DFT results

When a neutral native arsenic interstitial ($\mathrm{As_{i}}$) in rhombohedral As1 Cl1 Sr2 in R-3m (supercell of 28 atoms) is calculated with r²SCAN, the displacement d$_{max}$ of the most displaced host atom is 0.661 angstrom. When a neutral Mg interstitial in Mg6NiO8 in Fm-3m (30-atom cell) is calculated with r²SCAN, the displacement d$_{max}$ of the most displaced host atom is 0.248 angstrom.